Simulation summary

RhIrTi4 (P4/mmm, #123); HISS; lowest Γ-point phonon frequency excluding acoustic modes (imaginary reported as negative) 109.9 cm^-1
Cu2Si (P-62m, #189), (10-10) slab, t_film = 9.9 Å; DFT-HSE06; work function Φ 4.65 eV
LaPtCuGa2 (P4/nmm); DFT-r2SCAN; occupation n_3d per Cu atom 9.7; EF-referenced center of mass of the occupied Cu 3d partial DOS -3.19 eV; occupation n_4s per Ga atom 1.2; EF-referenced center of mass of the occupied Ga 4s partial DOS -6.53 eV; occupation n_4p per Ga atom 2.3; EF-referenced center of mass of the occupied Ga 4p partial DOS -2.78 eV
CdHgTe2 (P-4m2, #115), (100) slab, HgTe-terminated, with CdTe beneath, from the bulk band edges; r2SCAN+rVV10; surface ionization potential 5.32 eV